Within r²SCAN+rVV10, Sm₂SiAt₂ [R3̄m] is found to have an E(VB) − E(VB−1) of 0.00 eV.
Within r²SCAN+rVV10, TmMgInBr₆ [P3̄1c] is found to have an E(VB) − E(VB−1) of 0.58 eV.